TaInPdO6 (space group No. 102) / r²SCAN / nearest neighbours (Ta–O): 1.97 Å / nearest neighbours (Pd–O): 1.99 Å / nearest neighbours (In–O): 2.12 Å